First-principles data

Compound	Space group	Case	Method	Remark	Result
ScHf3Ge4	No. 6	-	r2SCAN	-	ρλ product along the least favorable axis 32.3 ×10⁻¹⁶ Ω m²
SrMg2Zn2Ga2	No. 166	-	r2SCAN	-	optical reflectivity R at 450 nm 61 %; optical reflectivity R at 550 nm 58 %; optical reflectivity R at 633 nm 50 %; optical reflectivity R at 650 nm 49 %
TlHoTe2	No. 166	-	r²SCAN+rVV10	-	rms vibrational amplitude of thallium along a single axis at T = 298 K 0.150 Å; rms vibrational amplitude of holmium along a single axis at T = 298 K 0.100 Å; rms vibrational amplitude of tellurium along a single axis at T = 298 K 0.101 Å
MgCdTe2	No. 31	-	r2SCAN	-	average high-frequency dielectric constant 5.992; n∞ (orientational average) 2.448
Ni2CuIn	No. 139	-	r2SCAN	-	density of states at the Fermi level 0.33 per eV per atom
bismuth diselenide	No. 12	-	r²SCAN shifted to the HSE06 gap with spin–orbit coupling	-	n(0) 3.66; high-frequency dielectric constant 13.4; refractive index at 589 nm 4.33; long-wavelength birefringence 0.522; birefringence at a wavelength of 589 nm 0.296; direct optical absorption onset E_onset at 1 μm⁻¹ 1.21 eV
KHgTlCl6	No. 149	-	PBEsol	-	C33 13.25 GPa; C44 5.80 GPa; νH 0.366; aggregate compressional wave velocity VP 2.316 km/s; polycrystalline transverse sound velocity 1.065 km/s; Debye temperature (elastic) 114.6 K
(NH4)2MgF4	No. 14	-	r²SCAN with spin–orbit coupling	-	r2SCAN+SOC band gap 7.16 eV
Zr3MoRuGa	No. 156	-	r2SCAN	-	ρ 8.21 g/cc; energy above the convex hull of competing phases 92 meV/atom; total density of states (TDOS) at EF 0.45 per eV per atom
KTlInTiCl6	No. 146	-	r2SCAN	-	theoretical band gap Eg 0.66 eV
BiMn2PtO8	No. 65	-	r²SCAN+U	-	formation energy from the elements -1.34 eV atom⁻¹
Cd2Zn2S3Se	No. 160	-	r2SCAN	-	softest optical mode frequency at q = 0 (negative if unstable) 34.46 1/cm; isotropic average of the lattice thermal conductivity tensor at 300 K 7.657 W/(m K); 300 K lattice thermal conductivity (LTC) transverse to the c axis 8.294 W/(m K); orientation-averaged phonon thermal conductivity at 300 K for isotopically pure material 7.954 W/(m K)
RhCuSn4	No. 140	-	r2SCAN	-	optical reflectivity R at 450 nm 62 %; optical reflectivity R at 550 nm 62 %; optical reflectivity R at 633 nm 63 %; optical reflectivity R at 650 nm 64 %
WAg8	I4/mmm	-	HSE06	-	volume per atom 17.5 Å^3/atom
Rb2InAlF6	No. 225	(111) surface plane	r2SCAN	-	VBM depth below vacuum 4.98 eV
YTiRu2	No. 123	-	r²SCAN+D3(BJ)	-	in-plane ρλ product 10.82 10⁻¹⁶ Ω m²; ρ0λ along c 12.10 10⁻¹⁶ Ω m²
C12H10Cl2N2S2	No. 14	-	r²SCAN with spin–orbit coupling	-	spin splitting of the valence band 0.00 meV; valence-band linear Rashba/Dresselhaus spin-splitting coefficient 0.00 eV Å; CB spin splitting 0.00 meV; spin-splitting parameter α of the conduction band 0.00 eV Å
CuGaSnS4	No. 82	-	HSE06	-	theoretical direct gap Eg^dir 2.09 eV; theoretical energy gap including spin-orbit interaction 2.09 eV; theoretical smallest direct gap including spin–orbit coupling (SOC) 2.09 eV
ScAl2	No. 194	-	r2SCAN	-	imaginary part of the dielectric constant due to interband transitions at 3 eV 15; imaginary part of the dielectric constant due to interband transitions at 5 eV 9.9
SrAlSiN3	No. 4	-	HSE06	-	theoretical direct gap Eg^dir 4.76 eV; theoretical energy gap including spin-orbit interaction 4.60 eV
Hf2NiAl3	No. 194	-	r2SCAN	-	ħω_p 3.13 eV; rms electron group velocity at EF 3.00 ×10⁵ m/s; product of resistivity and mean free path 16.6 ×10⁻¹⁶ Ω m²; lowest plasma frequency ωp 2.52 eV; largest principal value of ωp 4.09 eV; ρ × λ (best axis) 10.1 ×10⁻¹⁶ Ω m²
Pd4Cu3	No. 12	-	r2SCAN	-	Pd–Cu nearest-neighbor distance 2.48 Å; dNN(Cu–Cu) 2.50 Å
Sr2Ag4Ga3Al	No. 115	-	r2SCAN	-	CIELAB lightness L* 89; CIE a* -2; b* 7; metric chroma C*ab 7
Pm-3m YMg(111)/P6_3/mmc Zn(0001) interface	-	-	r²SCAN+rVV10	-	work of separation (WoS) 2.05 J m-2; minimum interfacial distance 2.76 Å; contact potential difference Φ(YMg) − Φ(Zn) -1.51 eV
Co3MnO4	No. 31	-	r²SCAN+U	-	incompressibility 136 GPa
LaPt2O4	No. 88	-	r2SCAN	-	main component Vzz of the EFG tensor at La 6.84 ×10²¹ V/m²; ηQ(La) 0.00; La quadrupolar coupling constant CQ (absolute value) 34.1 MHz; highest NQR transition frequency for La 7.30 MHz; main component Vzz of the EFG tensor at O -10.3 ×10²¹ V/m²; ηQ(O) 0.74
hafnium indium carbide MAX phase	No. 194	-	rev-vdW-DF2	-	volume per atom 17.5 Å^3/atom
HfZr4Ag	No. 123	-	r2SCAN	-	formation energy from the elements 0.00 eV atom⁻¹
BeRuSi	No. 107	-	WC	-	volume per atom 11.1 Å^3/atom
Zr3In3Al2	P-62m	-	r2SCAN	-	Zr–Al nearest-neighbor distance 2.86 Å; In–Al nearest-neighbor distance 2.95 Å
Sr8Bi5Te	I-4	-	r²SCAN+rVV10	-	stiffness matrix element C11 69.6 GPa; stiffness matrix element C12 16.0 GPa; stiffness matrix element C13 15.6 GPa; stiffness matrix element C33 67.1 GPa; stiffness matrix element C44 14.2 GPa; stiffness matrix element C66 15.9 GPa
In0.74Ga0.26O1.5 glass	-	-	r²SCAN+rVV10	a learned potential made the glass	mass density 6.47 g/cc